{"compound": "rhombohedral tin sulfide SnS2", "space_group": "R-3m, #166", "system": "conduction-band electrons", "method": "HSE06 with spin–orbit coupling", "Seebeck coefficient at 600 K (doping 1e+18 per cm³) [μV/K]": -632, "Seebeck coefficient at 600 K (doping 1e+19 per cm³) [μV/K]": -434, "Seebeck coefficient at 600 K (doping 1e+20 per cm³) [μV/K]": -241, "Seebeck coefficient at 600 K (doping 1e+21 per cm³) [μV/K]": -86}
{"compound": "brannerite-type MgV2O6", "space_group": "C2/m", "system": "electrons", "method": "r²SCAN with spin–orbit coupling", "Seebeck coefficient at 600 K (doping 1e+18 per cm³) [μV/K]": -853, "Seebeck coefficient at 600 K (doping 1e+19 per cm³) [μV/K]": -655, "Seebeck coefficient at 600 K (doping 1e+20 per cm³) [μV/K]": -457, "Seebeck coefficient at 600 K (doping 1e+21 per cm³) [μV/K]": -261}
{"compound": "InSnSe3", "space_group": "P-1", "system": "holes", "method": "HSE06 with spin–orbit coupling", "Seebeck coefficient at 600 K (doping 1e+18 per cm³) [μV/K]": 4, "Seebeck coefficient at 600 K (doping 1e+19 per cm³) [μV/K]": 4, "Seebeck coefficient at 600 K (doping 1e+20 per cm³) [μV/K]": 4, "Seebeck coefficient at 600 K (doping 1e+21 per cm³) [μV/K]": 7}
{"compound": "C6H8Cl2N2O2Zn", "space_group": "Pc", "system": "electrons", "method": "HSE06 with spin–orbit coupling", "remark": "The electrons are so heavy that they may hop rather than move in bands, which the calculation assumes", "Seebeck coefficient at 600 K (doping 1e+18 per cm³) [μV/K]": -753, "Seebeck coefficient at 600 K (doping 1e+19 per cm³) [μV/K]": -554, "Seebeck coefficient at 600 K (doping 1e+20 per cm³) [μV/K]": -356, "Seebeck coefficient at 600 K (doping 1e+21 per cm³) [μV/K]": -152}
{"compound": "orthorhombic strontium zinc hafnium sulfide Sr2ZnHfS5", "space_group": "Cmc21, #36", "system": "conduction-band electrons", "method": "r²SCAN with spin–orbit coupling", "Seebeck coefficient at 600 K (doping 1e+18 per cm³) [μV/K]": -572, "Seebeck coefficient at 600 K (doping 1e+19 per cm³) [μV/K]": -375, "Seebeck coefficient at 600 K (doping 1e+20 per cm³) [μV/K]": -184, "Seebeck coefficient at 600 K (doping 1e+21 per cm³) [μV/K]": -39}
{"compound": "orthorhombic barium calcium tantalum oxide BaCaTa2O7", "space_group": "Immm, #71", "system": "conduction-band electrons", "method": "HSE06 with spin–orbit coupling", "Seebeck coefficient at 600 K (doping 1e+18 per cm³) [μV/K]": -579, "Seebeck coefficient at 600 K (doping 1e+19 per cm³) [μV/K]": -382, "Seebeck coefficient at 600 K (doping 1e+20 per cm³) [μV/K]": -192, "Seebeck coefficient at 600 K (doping 1e+21 per cm³) [μV/K]": -45}
{"compound": "Ba3SiO", "space_group": "Pnma", "system": "electrons", "method": "HSE06 with spin–orbit coupling", "Seebeck coefficient at 600 K (doping 1e+18 per cm³) [μV/K]": -469, "Seebeck coefficient at 600 K (doping 1e+19 per cm³) [μV/K]": -305, "Seebeck coefficient at 600 K (doping 1e+20 per cm³) [μV/K]": -151, "Seebeck coefficient at 600 K (doping 1e+21 per cm³) [μV/K]": -60}
{"compound": "Sc2Ir5SiB2", "space_group": "P4/mbm", "system": "electrons", "method": "HSE06 with spin–orbit coupling", "Seebeck coefficient at 600 K (doping 1e+18 per cm³) [μV/K]": -31, "Seebeck coefficient at 600 K (doping 1e+19 per cm³) [μV/K]": -31, "Seebeck coefficient at 600 K (doping 1e+20 per cm³) [μV/K]": -30, "Seebeck coefficient at 600 K (doping 1e+21 per cm³) [μV/K]": -25}
{"compound": "monoclinic tin tantalum oxide SnTaO3", "space_group": "C2, #5", "system": "conduction-band electrons", "method": "HSE06 with spin–orbit coupling", "Seebeck coefficient at 600 K (doping 1e+18 per cm³) [μV/K]": -80, "Seebeck coefficient at 600 K (doping 1e+19 per cm³) [μV/K]": -128, "Seebeck coefficient at 600 K (doping 1e+20 per cm³) [μV/K]": -63}
{"compound": "tetragonal hafnium titanium platinum antimonide Hf2TiPt4Sb4", "space_group": "I-42m, #121", "system": "hole carriers", "method": "HSE06 with spin–orbit coupling", "Seebeck coefficient at 600 K (doping 1e+18 per cm³) [μV/K]": 647, "Seebeck coefficient at 600 K (doping 1e+19 per cm³) [μV/K]": 449, "Seebeck coefficient at 600 K (doping 1e+20 per cm³) [μV/K]": 256, "Seebeck coefficient at 600 K (doping 1e+21 per cm³) [μV/K]": 95}
{"compound": "rhombohedral silver tantalum oxide Ag2Ta4O11", "space_group": "R-3c, #167", "system": "conduction-band electrons", "method": "r²SCAN with spin–orbit coupling", "Seebeck coefficient at 600 K (doping 1e+18 per cm³) [μV/K]": -558, "Seebeck coefficient at 600 K (doping 1e+19 per cm³) [μV/K]": -364, "Seebeck coefficient at 600 K (doping 1e+21 per cm³) [μV/K]": -95}
{"compound": "YCuOSe", "space_group": "P4/nmm", "system": "holes", "method": "HSE06 with spin–orbit coupling", "Seebeck coefficient at 600 K (doping 1e+18 per cm³) [μV/K]": 650, "Seebeck coefficient at 600 K (doping 1e+19 per cm³) [μV/K]": 453, "Seebeck coefficient at 600 K (doping 1e+20 per cm³) [μV/K]": 265, "Seebeck coefficient at 600 K (doping 1e+21 per cm³) [μV/K]": 111}
{"compound": "Ca3W2N6", "space_group": "I4/mmm", "system": "holes", "method": "r²SCAN with spin–orbit coupling", "remark": "The undoped crystal's own electrons and holes change the coefficient by 10 μV/K or more up to 10²¹ per cm³ at 300 K, up to 10²¹ at 600 K and up to 10²¹ at 900 K, and the second set's often at heavier doping and lower temperature too. Those values hang on the overlap, and on giving electrons and holes the same relaxation time. r2SCAN can close a real gap. HSE06 gives these bands no gap", "Seebeck coefficient at 600 K (doping 1e+18 per cm³) [μV/K]": 5, "Seebeck coefficient at 600 K (doping 1e+19 per cm³) [μV/K]": 5, "Seebeck coefficient at 600 K (doping 1e+20 per cm³) [μV/K]": 5, "Seebeck coefficient at 600 K (doping 1e+21 per cm³) [μV/K]": 8}
{"compound": "monoclinic Rb2Ba3Cu2Sb2S10", "space_group": "C2/m, #12", "system": "conduction-band electrons", "method": "HSE06 with spin–orbit coupling", "Seebeck coefficient at 600 K (doping 1e+18 per cm³) [μV/K]": -646, "Seebeck coefficient at 600 K (doping 1e+19 per cm³) [μV/K]": -448, "Seebeck coefficient at 600 K (doping 1e+20 per cm³) [μV/K]": -254, "Seebeck coefficient at 600 K (doping 1e+21 per cm³) [μV/K]": -81}
{"compound": "cubic perovskite SrGeO3", "system": "conduction-band electrons", "method": "HSE06 with spin–orbit coupling", "Seebeck coefficient at 600 K (doping 1e+18 per cm³) [μV/K]": -378, "Seebeck coefficient at 600 K (doping 1e+19 per cm³) [μV/K]": -190, "Seebeck coefficient at 600 K (doping 1e+20 per cm³) [μV/K]": -59}
{"compound": "Ca2ScSbO6", "space_group": "P21/c", "system": "holes", "method": "r²SCAN with spin–orbit coupling", "Seebeck coefficient at 600 K (doping 1e+18 per cm³) [μV/K]": 851, "Seebeck coefficient at 600 K (doping 1e+19 per cm³) [μV/K]": 652, "Seebeck coefficient at 600 K (doping 1e+20 per cm³) [μV/K]": 454, "Seebeck coefficient at 600 K (doping 1e+21 per cm³) [μV/K]": 258}